1. rock-salt lanthanum monosulfide: PBEsol unit cell volume 195.9 Å³, number of formula units Z 4